compound & space group & system & theory & result \\
\hline
Re$_{3}$Si & Fm$\bar{3}$m & - & PBEsol & density of states N(E) averaged over approximately E$_{F}$ ± 0.2 eV 0.790 states/eV per atom; mean Fermi velocity ⟨v$_{F}$⟩ 4.014 10⁵ m/s; VRH shear modulus G 51.38 GPa; Hill Young's modulus E$_{H}$ 146.7 GPa; elastic stiffness coefficient c$_{11}$ 394.2 GPa; elastic stiffness coefficient c$_{12}$ 305.2 GPa \\
VCrC & P3m1 & on the lattice of HfCrC & rMS-RPBEl & density of states N(E) averaged over approximately E$_{F}$ ± 0.2 eV 0.666 states/eV per atom; mean Fermi velocity ⟨v$_{F}$⟩ 2.681 10⁵ m/s \\